[r2SCAN+D3(BJ)] C2HgN2Se2 (P2_1/c): theoretical energy gap = 2.42 eV
[r2SCAN+rVV10] In4AsP3 (Amm2): total magnetic moment per atom = 0.00 Bohr magnetons per atom
[r2SCAN+rVV10] Cs2Pr2ZrSe6 (C2/m) (remark: 4f levels left out): energy above hull (E_hull) = 30 meV atom⁻¹, crystal density = 4.79 g/cm3
[DFT-r2SCAN] Rb2ScCl5 (P4/mmm), keeping the Cs2ScCl5 lattice (remark: without LO-TO splitting): highest-frequency Γ mode without LO–TO splitting = 311 cm^-1
[r2SCAN with HSE06 band edges] Cu2ScInO4 (P-3m1), Sc on Cu's site, in the growth that favours it most (remark: further charges may be stable): charge-state +2 formation energy (EF at the VB maximum) = 1.68 eV
[DFT-r2SCAN] Ca2AgAu (Pmc2_1): hyperbolic window width = 0.00 eV, mean imaginary part of the interband dielectric function from 800 to 2500 nm = 34
[r2SCAN+SOC] Ba2SnSbP (P21/m) (remark: The undoped crystal's own electrons and holes change the coefficient by 10 μV/K or more up to 10¹⁹ per cm³ at 300 K, up to 10²⁰ at 600 K and up to 10²⁰ at 900 K, and the second set's often at heavier doping and lower temperature too. Those values, of which some even have their sign reversed, hang on the gap, and on giving electrons and holes the same relaxation time. r2SCAN usually makes a gap too narrow. HSE06 gives these bands a gap of 0.23 eV): thermoelectric power of the undoped crystal at room temperature with density-of-states scattering = -198 μV K⁻¹, thermoelectric power of the undoped crystal at 600 K with density-of-states scattering = -136 μV K⁻¹, thermoelectric power of the undoped crystal at 900 K with density-of-states scattering = -110 μV K⁻¹
[DFT-r2SCAN] CrNiSi (Pnma): average volume per atom = 12.3 Å³/atom
[DFT-HSE06] tau-manganese aluminum, substitutional Ga impurity at the Al site (Ga_Al), 1 of 16 replaced (remark: doubtful): energy of substitution = 0.06 eV
[r2SCAN with HSE06 band edges] cubic silver(I) oxide (Pn-3m), O self-interstitial (O_i): zero-phonon energy for electron capture at a centre of charge +1 = 0.78 eV, reorganisation energy λ for electron capture by a centre of charge +1 = 0.38 eV, mean phonon energy Eph for capture of an electron by the +1 charge state = 26 meV, classical barrier for nonradiative electron capture in the +1 charge state = 0.11 eV, luminescence band maximum for radiative capture of an electron by the defect with charge +1 = 0.41 eV, PL FWHM (300 K, electron capture, initial charge +1) = 0.34 eV
[DFT-r2SCAN] BaLaMgRuO6 (I-4), (100) facet, top layer a half layer of O, then a half layer of O and BaLaMgRuO2: site-projected magnetic moment of the outermost Ru atoms = 1.34 μB
[SevenNet-l3i5 (machine-learned potential)] LaTiPt2Ge2 (P-3m1): bulk elastic modulus = 116 GPa